Computed values

r²SCAN predicts that tetragonal Ca4PdZn (space group P4/mmm) has a resistivity × MFP, worst axis of 20.4 ×10⁻¹⁶ Ω m². r²SCAN predicts that tetragonal LiScTl2 (space group P4/mmm) has a resistivity × MFP, worst axis of 18.1 ×10⁻¹⁶ Ω m². r²SCAN predicts that monoclinic NiRh6Ir (space group C2/m) has a resistivity × MFP, worst axis of 8.74 ×10⁻¹⁶ Ω m². r²SCAN predicts that rhombohedral Sc4MgAgGa2 (space group R-3m) has a resistivity × MFP, worst axis of 21.2 ×10⁻¹⁶ Ω m². r²SCAN predicts that tetragonal ScMgSn (space group P4/nmm) has a resistivity × MFP, worst axis of 44.3 ×10⁻¹⁶ Ω m². r²SCAN gives orthorhombic YMg14Sn (space group Amm2) a resistivity × MFP, worst axis of 25.1 ×10⁻¹⁶ Ω m². r²SCAN predicts that trigonal La3In2Ge (space group P-3m1) has a resistivity × MFP, worst axis of 28.9 ×10⁻¹⁶ Ω m². r²SCAN gives hexagonal Sr3Al5 (space group P63/mmc) a resistivity × MFP, worst axis of 29.4 ×10⁻¹⁶ Ω m².